First-principles data

- La3Ni7Ag2 (R-3m): DFT (r2SCAN) interband ε2 (0.5 eV) 64, interband ε2 (0.75 eV) 52, interband ε2 (1 eV) 48, interband ε2 (1.25 eV) 41, interband ε2 (1.5 eV) 31, interband ε2 (2 eV) 21
- ScZrGa (P63/mmc): DFT (r2SCAN) interband ε2 (3 eV) 13, interband ε2 (5 eV) 7.9
- La2Pt4Ga3Ge (P-4m2): DFT (r2SCAN) interband ε2 (3 eV) 7.8, interband ε2 (5 eV) 8.1
- NaPd4P2 (Cmmm): DFT (r2SCAN) interband ε2 (0.5 eV) 47, interband ε2 (0.75 eV) 38, interband ε2 (1 eV) 42, interband ε2 (1.25 eV) 32, interband ε2 (1.5 eV) 23, interband ε2 (2 eV) 15
- La6CuSe5 (C2/m): r²SCAN+rVV10 interband ε2 (0.5 eV) 48, interband ε2 (0.75 eV) 48, interband ε2 (1 eV) 37, interband ε2 (1.25 eV) 15, interband ε2 (1.5 eV) 6.8, interband ε2 (2 eV) 3.2
- SnBi (Imm2): r²SCAN+rVV10 interband ε2 (3 eV) 5.5, interband ε2 (5 eV) 4.3
- Ba4Mg (I4/mmm): DFT (r2SCAN) interband ε2 (3 eV) 4.9, interband ε2 (5 eV) 1.7
- Rb5Au2Te (I4/mcm): DFT (r2SCAN) interband ε2 (3 eV) 5.5, interband ε2 (5 eV) 2.7
- V2RuB2 (P4/mbm): DFT (r2SCAN) interband ε2 (0.5 eV) 110, interband ε2 (0.75 eV) 50, interband ε2 (1 eV) 37, interband ε2 (1.25 eV) 37, interband ε2 (1.5 eV) 30, interband ε2 (2 eV) 24
- Nb2Mo (I4/mmm): DFT (r2SCAN) interband ε2 (0.5 eV) 46, interband ε2 (0.75 eV) 32, interband ε2 (1 eV) 49, interband ε2 (1.25 eV) 34, interband ε2 (1.5 eV) 26, interband ε2 (2 eV) 26
- Y5Cu4Zn (P4/mmm): DFT (r2SCAN) interband ε2 (3 eV) 7.6, interband ε2 (5 eV) 7.9
- Rh2Cd5 (Pbam): DFT (r2SCAN) interband ε2 (0.5 eV) 40, interband ε2 (0.75 eV) 21, interband ε2 (1 eV) 18, interband ε2 (1.25 eV) 18, interband ε2 (1.5 eV) 17, interband ε2 (2 eV) 13
- Ta2MoZn (P4/mmm): DFT (r2SCAN) interband ε2 (3 eV) 23, interband ε2 (5 eV) 13
- CaPtCu (Imma): DFT (r2SCAN) interband ε2 (3 eV) 11, interband ε2 (5 eV) 5.1
- Sr3Ag2O5 (Immm): DFT (r2SCAN) interband ε2 (3 eV) 1.5, interband ε2 (5 eV) 2.3
- Pt2SbTe2 (P63/mmc): r²SCAN+rVV10 interband ε2 (3 eV) 14, interband ε2 (5 eV) 6.8
- AgAu2In2 (P4/mbm): DFT (r2SCAN) interband ε2 (0.5 eV) 93, interband ε2 (0.75 eV) 58, interband ε2 (1 eV) 44, interband ε2 (1.25 eV) 37, interband ε2 (1.5 eV) 25, interband ε2 (2 eV) 14
- tungsten phosphide (P-6m2): DFT (r2SCAN) interband ε2 (3 eV) 15, interband ε2 (5 eV) 13
- YPd2Au4 (I4/mmm): DFT (r2SCAN) interband ε2 (0.5 eV) 50, interband ε2 (0.75 eV) 60, interband ε2 (1 eV) 55, interband ε2 (1.25 eV) 37, interband ε2 (1.5 eV) 25, interband ε2 (2 eV) 13
- HfTi4Fe5 (P4/mmm): DFT (r2SCAN) interband ε2 (3 eV) 32, interband ε2 (5 eV) 10
- YPt7Ge2 (I4/mmm): DFT (r2SCAN) interband ε2 (3 eV) 17, interband ε2 (5 eV) 8.1
- BaSrAuSi3 (Fmmm): DFT (r2SCAN) interband ε2 (3 eV) 12, interband ε2 (5 eV) 7.4
- CaAu2Zn4 (P42/mnm): DFT (r2SCAN) interband ε2 (0.5 eV) 86, interband ε2 (0.75 eV) 51, interband ε2 (1 eV) 30, interband ε2 (1.25 eV) 25, interband ε2 (1.5 eV) 20, interband ε2 (2 eV) 20
- Mg2Pt (Pnma): DFT (r2SCAN) interband ε2 (3 eV) 8.0, interband ε2 (5 eV) 3.8
- CaYAg2Ga4 (Amm2): DFT (r2SCAN) interband ε2 (3 eV) 14, interband ε2 (5 eV) 6.0
- TiCo3Ir2Al2 (P-4m2): DFT (r2SCAN) interband ε2 (3 eV) 24, interband ε2 (5 eV) 9.3
- In3Sb (Pmmm): r²SCAN+rVV10 interband ε2 (0.5 eV) 69, interband ε2 (0.75 eV) 99, interband ε2 (1 eV) 109, interband ε2 (1.25 eV) 79, interband ε2 (1.5 eV) 49, interband ε2 (2 eV) 26
- MnPtCuZn (F-43m): DFT (r2SCAN) interband ε2 (3 eV) 13, interband ε2 (5 eV) 7.8
- SrCaPdGa (Amm2): DFT (r2SCAN) interband ε2 (0.5 eV) 46, interband ε2 (0.75 eV) 33, interband ε2 (1 eV) 23, interband ε2 (1.25 eV) 19, interband ε2 (1.5 eV) 16, interband ε2 (2 eV) 9.3
- MgMnCu4In2 (P4/mmm): DFT (r2SCAN) interband ε2 (3 eV) 16, interband ε2 (5 eV) 5.8
- TiZnSn (Cmmm): DFT (r2SCAN) interband ε2 (3 eV) 14, interband ε2 (5 eV) 15
- Zn7Al2 (P-31m): DFT (r2SCAN) interband ε2 (3 eV) 12, interband ε2 (5 eV) 1.6